Within r2SCAN+rVV10 with HSE06 band edges, a MgGeN2(010) (Pna21)/InGaO3(0001) (P63/mmc) junction is found to have a valence band offset Ev(MgGeN2) − Ev(InGaO3) of 1.02 eV and a conduction band offset Ec(MgGeN2) − Ec(InGaO3) of 1.89 eV.
Within r2SCAN+rVV10 with HSE06 band edges, a CaF2(110) (Fm-3m)/GdGaO3(001) (Pnma) junction (remark: 4f levels left out) is found to have a valence band offset Ev(CaF2) − Ev(GdGaO3) of -2.86 eV and a conduction band offset Ec(CaF2) − Ec(GdGaO3) of 0.813 eV.
Within r2SCAN+rVV10 with HSE06 band edges, an AgCu2PS4(010) (Pmn21)/BaH2(100) (Pnma) junction is found to have a valence band offset Ev(AgCu2PS4) − Ev(BaH2) of 0.74 eV.
Within r2SCAN+rVV10 with HSE06 band edges, a Li3P(0001) (P63/mmc)/Al2O3(0001) (R-3c) junction is found to have a valence band offset Ev(Li3P) − Ev(Al2O3) of 3.20 eV and a conduction band offset Ec(Li3P) − Ec(Al2O3) of -3.71 eV.
Within r2SCAN+rVV10 with HSE06 band edges, an YF3(111) (Pnma)/ScAuSn(110) (F-43m) junction is found to have a valence band offset Ev(YF3) − Ev(ScAuSn) of -7.14 eV and a conduction band offset Ec(YF3) − Ec(ScAuSn) of 3.01 eV.
a WS2(0001) (P63/mmc)/CuInSe2(110) (I-42d) junction was studied in r2SCAN+rVV10 with HSE06 band edges, where its valence band offset Ev(WS2) − Ev(CuInSe2) equals 0.0734 eV and its conduction band offset Ec(WS2) − Ec(CuInSe2) equals 0.836 eV.
Within r2SCAN+rVV10 with HSE06 band edges, a CaF2(111) (Fm-3m)/YCuS2(001) (Pnma) junction is found to have a valence band offset Ev(CaF2) − Ev(YCuS2) of -3.70 eV and a conduction band offset Ec(CaF2) − Ec(YCuS2) of 3.14 eV.
Fm-3m MgO(100) on Fm-3m GeTe(100), fit 2 was studied in r2SCAN+rVV10 with HSE06 band edges, where its valence band offset Ev(MgO) − Ev(GeTe) equals -2.17 eV and its conduction band offset Ec(MgO) − Ec(GeTe) equals 4.24 eV.
a BiOI(001) (P4/nmm)/WSe2(0001) (P63/mmc) junction was studied in r2SCAN+rVV10 with HSE06 band edges, where its valence band offset Ev(BiOI) − Ev(WSe2) equals -1.74 eV and its conduction band offset Ec(BiOI) − Ec(WSe2) equals -1.14 eV.
a Cu2WS4(001) (I-42m)/NdScO3(100) (Pnma) junction was studied in r2SCAN+rVV10 with HSE06 band edges (remark: 4f levels left out), where its valence band offset Ev(Cu2WS4) − Ev(NdScO3) equals 0.65 eV and its conduction band offset Ec(Cu2WS4) − Ec(NdScO3) equals -3.17 eV.
a GaP(110) (F-43m)/Gd2O3(110) (Ia-3) junction was studied in r2SCAN+rVV10 with HSE06 band edges (remark: 4f levels left out), where its valence band offset Ev(GaP) − Ev(Gd2O3) equals 2.93 eV and its conduction band offset Ec(GaP) − Ec(Gd2O3) equals -0.25 eV.
Within r2SCAN+rVV10 with HSE06 band edges, P63mc CdS(11-20) on Fm-3m TbN(100) (remark: 4f levels left out) is found to have a valence band offset Ev(CdS) − Ev(TbN) of -1.00 eV and a conduction band offset Ec(CdS) − Ec(TbN) of 0.46 eV.
P63/mmc Li3As(0001) on P63mc CdS(11-20) was studied in r2SCAN+rVV10 with HSE06 band edges, where its valence band offset Ev(Li3As) − Ev(CdS) equals 1.98 eV and its conduction band offset Ec(Li3As) − Ec(CdS) equals 0.869 eV.
a Hf2N2S(0001) (P-3m1)/ZrO2(111) (Fm-3m) junction was studied in r2SCAN+rVV10 with HSE06 band edges, where its valence band offset Ev(Hf2N2S) − Ev(ZrO2) equals 1.76 eV and its conduction band offset Ec(Hf2N2S) − Ec(ZrO2) equals -1.48 eV.
a Ca2Ta2O7(100) (Fd-3m)/BN(110) (F-43m) junction was studied in r2SCAN+rVV10 with HSE06 band edges, where its valence band offset Ev(Ca2Ta2O7) − Ev(BN) equals 1.45 eV and its conduction band offset Ec(Ca2Ta2O7) − Ec(BN) equals -0.63 eV.
a ZrS2(0001) (P-3m1)/C(111) (Fd-3m) junction was studied in r2SCAN+rVV10 with HSE06 band edges, where its valence band offset Ev(ZrS2) − Ev(C) equals -0.0774 eV and its conduction band offset Ec(ZrS2) − Ec(C) equals -3.71 eV.
Within r2SCAN+rVV10 with HSE06 band edges, a ZnS(0001)A (P63mc) [4H polytype]/TlErS2(0001) (R-3m) junction (remark: 4f levels left out) is found to have a valence band offset Ev(ZnS) − Ev(TlErS2) of -1.78 eV and a conduction band offset Ec(ZnS) − Ec(TlErS2) of -0.15 eV.
Within r2SCAN+rVV10 with HSE06 band edges, a SnNb2O6(100) (C2/c)/Si2N2O(100) (Cmc21) junction is found to have a valence band offset Ev(SnNb2O6) − Ev(Si2N2O) of 2.96 eV and a conduction band offset Ec(SnNb2O6) − Ec(Si2N2O) of -1.21 eV.
Within r2SCAN+rVV10 with HSE06 band edges, an AgAlSe2(101) (I-42d)/CuBSe2(101) (I-42d) junction is found to have a valence band offset Ev(AgAlSe2) − Ev(CuBSe2) of -0.665 eV and a conduction band offset Ec(AgAlSe2) − Ec(CuBSe2) of -0.697 eV.
a BiS2(10-1) (C2/m)/Sr2PdO3(101) (Immm) junction was studied in r2SCAN+rVV10 with HSE06 band edges, where its valence band offset Ev(BiS2) − Ev(Sr2PdO3) equals -0.208 eV and its conduction band offset Ec(BiS2) − Ec(Sr2PdO3) equals -0.812 eV.
R-3m Sr2NBr(10-14) on P-4m2 AlInP2(100) [zincblende (110)] was studied in r2SCAN+rVV10 with HSE06 band edges, where its valence band offset Ev(Sr2NBr) − Ev(AlInP2) equals 0.23 eV and its conduction band offset Ec(Sr2NBr) − Ec(AlInP2) equals 0.92 eV.
a Xe(110) (Fm-3m)/HfPdSn(110) (F-43m) junction was studied in r2SCAN+rVV10 with HSE06 band edges, where its valence band offset Ev(Xe) − Ev(HfPdSn) equals -4.67 eV and its conduction band offset Ec(Xe) − Ec(HfPdSn) equals 1.72 eV.
Within r2SCAN+rVV10 with HSE06 band edges, a BaZrO3(110) (Pm-3m)/BaBiO3(010) (C2/m) junction, fit 3 is found to have a valence band offset Ev(BaZrO3) − Ev(BaBiO3) of -1.92 eV and a conduction band offset Ec(BaZrO3) − Ec(BaBiO3) of 2.17 eV.
R-3 ZnGeO3(0001) on Fm-3m GeTe(111) was studied in r2SCAN+rVV10 with HSE06 band edges, where its valence band offset Ev(ZnGeO3) − Ev(GeTe) equals -3.63 eV and its conduction band offset Ec(ZnGeO3) − Ec(GeTe) equals 0.556 eV.
a ZrO2(001) (P42/nmc)/Sr3Sn2O7(100) (Cmcm) junction was studied in r2SCAN+rVV10 with HSE06 band edges, where its valence band offset Ev(ZrO2) − Ev(Sr3Sn2O7) equals -0.84 eV and its conduction band offset Ec(ZrO2) − Ec(Sr3Sn2O7) equals 0.72 eV.
Within r2SCAN+rVV10 with HSE06 band edges, a Bi2Se3O10(100) (C2/c)/ZnS(110) (F-43m) junction is found to have a valence band offset Ev(Bi2Se3O10) − Ev(ZnS) of -2.02 eV and a conduction band offset Ec(Bi2Se3O10) − Ec(ZnS) of -0.728 eV.
an InS(101) (Pnnm)/InN(10-10) (P63mc) junction was studied in r2SCAN+rVV10 with HSE06 band edges, where its valence band offset Ev(InS) − Ev(InN) equals 1.13 eV and its conduction band offset Ec(InS) − Ec(InN) equals 2.33 eV.
Within r2SCAN+rVV10 with HSE06 band edges, C2/c BiVO4(010) on Cmcm Gd3NbO7(010) (remark: 4f levels left out) is found to have a valence band offset Ev(BiVO4) − Ev(Gd3NbO7) of -0.736 eV and a conduction band offset Ec(BiVO4) − Ec(Gd3NbO7) of -1.86 eV.
a KHoS2(0001) (R-3m)/AgAlSe2(101) (I-42d) junction was studied in r2SCAN+rVV10 with HSE06 band edges (remark: 4f levels left out), where its valence band offset Ev(KHoS2) − Ev(AgAlSe2) equals 1.98 eV and its conduction band offset Ec(KHoS2) − Ec(AgAlSe2) equals 2.85 eV.
Within r2SCAN+rVV10 with HSE06 band edges, R-3m Ba3As2O8(01-12) on Pnma CsPbBr3(010) is found to have a valence band offset Ev(Ba3As2O8) − Ev(CsPbBr3) of -2.94 eV and a conduction band offset Ec(Ba3As2O8) − Ec(CsPbBr3) of 1.67 eV.
Within r2SCAN+rVV10 with dielectric-dependent hybrid r2SCAN band edges, a ZnTe(110) (F-43m)/AgAlTe2(110) (I-42d) junction, fit 2 (remark: this method missed its lab check) is found to have a valence band offset Ev(ZnTe) − Ev(AgAlTe2) of -0.10 eV and a conduction band offset Ec(ZnTe) − Ec(AgAlTe2) of -0.08 eV.
a SnS2(0001) (P-3m1)/6H SiC(10-10) junction, fit 3 was studied in r2SCAN+rVV10 with HSE06 band edges, where its valence band offset Ev(SnS2) − Ev(SiC) equals -0.397 eV and its conduction band offset Ec(SnS2) − Ec(SiC) equals -1.03 eV.